Simulation summary

Formula  Space group  Functional  Volume of the conventional unit cell (11 atoms) [Å³]
ZnB2I8  P-3m1  SevenNet-l3i5+D3(BJ) (machine-learned potential)  412.0